First-principles data

Hf-Ti-Ga compound Hf2TiGa2 in P4/mbm
functional: r2SCAN meta-GGA
Ti-projected spin moment magnitude from a calculation with spin-orbit coupling: 1.22 Bohr magnetons

YOsPO in P4/nmm
functional: r2SCAN meta-GGA
abs(CQ) for O: 0.132 MHz
highest zero-field quadrupole resonance frequency of the O nuclei: 0.040 MHz

Y2MgPdO6 in P21/c
functional: r²SCAN with spin–orbit coupling
SOC-corrected r2SCAN band gap: 2.11 eV

YSc2PtAu2In3 in Amm2
functional: r2SCAN meta-GGA
interband contribution to ε2 at 3 eV: 14
interband contribution to ε2 at 5 eV: 7.8

InS9 (indium sulfide) in P-3
functional: HSEsol
formation energy: -0.1 eV/atom

Hf4TiC5 (hafnium titanium carbide) in I4/m, (110) slab, outermost layer HfC, subsurface TiC
functional: r2SCAN meta-GGA
vacuum work function: 3.7 eV

Nb-Fe-Pt compound NbFe2Pt8 in C2/m
functional: r2SCAN meta-GGA
plasma frequency: 2.84 eV
root mean square (RMS) electron velocity on the Fermi surface: 2.66 ×10⁵ m/s
bulk resistivity × electron mean free path: 18.3 ×10⁻¹⁶ Ω m²
ħω_p,min: 2.64 eV
ωp,max: 2.97 eV
ρλ product along the best axis: 15.4 ×10⁻¹⁶ Ω m²

AgZnPdF6 (silver zinc palladium fluoride) in C2/c, for T = 300 K
functional: r2SCAN meta-GGA
phonon frequency at which cumulative κ_lat reaches 50% of the total: 44 cm-1
phonon frequency at which cumulative κ_lat reaches 90% of the total: 116 cm-1